Calculated properties

TiHf2NbO8 (Cmm2) / MACE-MPA-0 (machine-learned potential) / volume of the unit cell (24 atoms): 292.7 Å³ / volume per atom: 12.20 Å³